Calculated properties

1. InAuSb2 in P3m1: DFT-PBEsol (remark: doubtful) volume of the unit cell 124.2 Å³, number of formula units Z 1
2. SrCa3Ge2O8 in Pm: DFT-PBEsol unit cell volume 170.0 Å³, number of atoms in the cell 14
3. GaAl2PBi2 in Imm2: PET-MAD-S 1.6 (machine-learned potential) unit cell volume (Z = 2) 333.7 Å³
4. Ca2Ru3O10 in C2/m: DFT-PBEsol cell volume 367.8 Å³, number of formula units Z 2
5. zincblende HgS: PBE+D3 unit-cell volume (8 atoms) 207.9 Å³, volume per atom 25.99 Å³
6. WCrO6 in P4/mbm: DFT-PBEsol unit cell volume 194.8 Å³, number of formula units Z 2, volume per atom 12.18 Å³
7. eta-Mn3N2 in I4/mmm: PET-OMat-S (machine-learned potential) unit-cell volume 97.00 Å³, number of atoms in the cell 10, volume per atom 9.700 Å³
8. BaHg in Pm-3m: DFT-r2SCAN cell volume V 72.24 Å³, number of atoms in the cell 2
9. RuIrP in P4/nmm: DFT-r2SCAN unit cell volume (6 atoms) 84.54 Å³
10. In3BP4 in R3m: GFN1-xTB (tight binding) unit cell volume (hexagonal axes, Z = 3) 555.0 Å³, volume per atom 23.13 Å³
11. Rb2PuBr2Cl4 in C2/m: r²SCAN+U volume of the unit cell (18 atoms) 610.4 Å³, volume per atom 33.91 Å³
12. MgZnSe2 in Pmn21: PET-MAD-S 1.6 (machine-learned potential) unit cell volume 196.2 Å³, number of formula units Z 2